We ran PBEsol + spin-orbit coupling on CsCl-type HgCa and found that its electron-phonon interaction constant λ<sub>el</sub>-ph is 0.40, its proportion of the total e-ph coupling strength λ carried by the three lowest-lying branches is 77 %, its superconducting T<sub>c</sub> is 0.14 K, its T<sub>c</sub> (anisotropic) is 0.20 K, its superconducting transition temperature from the McMillan formula is 0.16 K and its superconducting transition temperature from the Allen–Dynes formula is 0.16 K. In experiments on it, the superconducting temperature is 1.6 K (B2 (CsCl type)).

When Rh<sub>2</sub>GeAs (space group Pmc2<sub>1</sub>) is calculated with r2SCAN, the calculated density is 9.57 g cm⁻³, the decomposition energy (negative if stable) is -24 meV atom⁻¹, the crystal binding energy relative to isolated atoms is 5.01 eV atom⁻¹ and the density of states at the Fermi level is 0.16 per eV per atom.

We ran G0W0@r2SCAN (with r2SCAN's spin-orbit coupling added) on AlRb<sub>2</sub>F<sub>5</sub> (space group P4/mmm) and found that its calculated direct bandgap E<sub>g</sub>,dir (G0W0 with SOC) is 11.09 eV and its smallest vertical gap minus band gap by single-shot GW including spin-orbit effects is 0.04 eV.

We ran r2SCAN+U and HSE06 on Zr<sub>2</sub>CrBa<sub>3</sub>O<sub>9</sub> (space group C2/m) and found that its maximum polar LO phonon wavenumber is 791 cm⁻¹.

We ran r2SCAN+rVV10 on Ta(110) on top of Si<sub>3</sub>Ge(112) [diamond structure (110)] and found that its minimum atom–atom distance between film and substrate is 2.46 Å and its potential step due to the interface dipole is 0.123 eV.

When chalcopyrite-type ZnSiP<sub>2</sub> (biaxially strained by +2% in the (100) plane) is calculated with PBEsol, the mean atomic volume is 19.1 Å3/atom.

When SnPt<sub>6</sub>Fe (space group P4/mmm) is calculated with r2SCAN, the V<sub>zz</sub>(Fe) is -0.60 ×10²¹ V/m², the electric field gradient asymmetry η at the iron nucleus is 0.16, the V<sub>zz</sub>(Sn) is 2.69 ×10²¹ V/m² and the electric field gradient asymmetry η at the tin nucleus is 0.09.

We ran r2SCAN+rVV10 shifted to the HSE06 gap on Tl3Pr2DyTe6 (space group C2/m) (remark: 4f levels left out) and found that its calculated excess of the optical onset over the energy gap is 1.22 eV, its direct absorption onset at α = 10 μm⁻¹ is 2.71 eV, its absorption coefficient at 589 nm from direct transitions is 0.20 per μm and its ideal PCE at 0.5 μm absorber thickness (direct transitions only) is 6.7 %.

When Au(111) on top of ZnTe(111)A, lattice match 4 is calculated with r2SCAN+rVV10 (remark: this method failed a lab check: work of separation), the separation work is 0.888 J/m2.

We ran r2SCAN+U+rVV10 on NiP<sub>2</sub>F<sub>12</sub> (space group P-1) and found that its elastic tensor component C<sub>44</sub> is 22.4 GPa, its elastic tensor component C<sub>55</sub> is 19.4 GPa, its elastic tensor component C<sub>66</sub> is 24.4 GPa, its elastic tensor component C<sub>14</sub> is -4.2 GPa, its elastic tensor component C<sub>15</sub> is -2.1 GPa and its elastic tensor component C<sub>16</sub> is -4.1 GPa.

We ran r2SCAN on AuAg<sub>2</sub>Mn (space group Pmm2) and found that its minimum Mn–Au interatomic distance is 2.74 Å and its NN Ag–Ag separation is 2.82 Å.

We ran r2SCAN on MnPd2Au (space group P4/mmm) and found that its elastic tensor component C<sub>11</sub> is 207 GPa, its elastic tensor component C<sub>12</sub> is 115 GPa, its elastic tensor component C<sub>13</sub> is 140 GPa, its elastic tensor component C<sub>33</sub> is 209 GPa, its elastic tensor component C<sub>44</sub> is 88.1 GPa and its elastic tensor component C<sub>66</sub> is 68.6 GPa.

When NbPtAl2 (space group P4/mmm) (-1.5% uniaxial strain along [001]) is calculated with r2SCAN, the min. optical phonon freq. at Γ (imag. as negative) is 102.6 cm⁻¹.

We ran r2SCAN on CrMn3Ir12 (space group P4/mmm) and found that its site-resolved magnetic moment (Cr) is 2.16 μ_B.

When SnGe4Te4Se (space group R3m) is calculated with r2SCAN+rVV10 (remark: without LO-TO splitting), the highest phonon wavenumber at q = 0 (without LO–TO splitting) is 184 cm⁻¹.

We ran r2SCAN on SrAu2Zn9 (space group I41/amd) and found that its mean atomic volume is 16.7 Å3/atom.

When CuBiSF<sub>2</sub> (space group Cmcm) is calculated with r2SCAN shifted to the HSE06 gap, the zero-frequency electronic refractive index is 2.29, the clamped-ion dielectric permittivity ε(∞) is 5.24, the optical constant n at 589 nm is 2.43, the long-wavelength Δn is 0.253, the optical birefringence at 589 nm is 0.349 and the Abbe number is 11.

When InHf<sub>2</sub>C MAX phase (space group P6<sub>3</sub>/mmc) (16 GPa) is calculated with PBEsol, the density of states N(E) averaged over approximately E<sub>F</sub> ± 0.2 eV is 0.242 states/eV per atom.

When ZnRh<sub>2</sub>Mg<sub>8</sub> (space group C2/m) is calculated with r2SCAN, the Fermi-level density of states is 0.28 per eV per atom.

We ran PET-OMAD-S (machine-learned potential) on a neutral Ga-on-Ca antisite in Ca2ZnGa7 (space group P-4m2) (30-atom cell, from the pure elements) and found that its formation enthalpy is 2.44 eV.

When the (001) surface of Sr2Sn (space group Pnma) (20.0 Å film) is calculated with HSE06, the calculated bandgap energy is 0.41 eV.

We ran r2SCAN on Ni<sub>3</sub>FeMo<sub>2</sub> (space group P6<sub>3</sub>/mmc) and found that its Fermi-level density of states is 0.61 per eV per atom.

We ran r2SCAN+rVV10 on Nb<sub>3</sub>F<sub>7</sub> (space group Cmce) and found that its total magnetic moment per atom is 0.00 μ_B/atom.

When SrLa2WO7 (space group P21/c) is calculated with r2SCAN shifted to the HSE06 gap, the zero-frequency electronic refractive index is 2.10, the clamped-ion dielectric permittivity ε(∞) is 4.41, the optical constant n at 589 nm is 2.15, the long-wavelength Δn is 0.037, the optical birefringence at 589 nm is 0.043 and the Abbe number is 28.